Simulation summary

Ga2Pd [Fm-3m, cubic], spin-orbit: if heavy; anisotropic Eliashberg theory in r²SCAN; anisotropic Eliashberg T_c (r2SCAN, with any spin-orbit correction): 3.4 K
Mo5B3 [I4/mcm, tetragonal]; anisotropic Eliashberg theory in r²SCAN; anisotropic Eliashberg T_c (r2SCAN, with any spin-orbit correction): 6.9 K
Ti2AlB2 [Cmmm]; anisotropic Eliashberg theory in r²SCAN; anisotropic Eliashberg T_c (r2SCAN, with any spin-orbit correction): 0.0 K
Sc4AsSe3 [I4/mmm, tetragonal]; anisotropic Eliashberg theory in r²SCAN; anisotropic Eliashberg T_c (r2SCAN, with any spin-orbit correction): 0.7 K